Calculated properties

## BaCd4Ge2 (Cmmm)
r²SCAN results
cell volume (14 atoms): 336.3 Å³

## SnLa2BaO6 (#148)
PBEsol results
volume of the conventional unit cell (hexagonal axes, 30 atoms): 503.6 Å³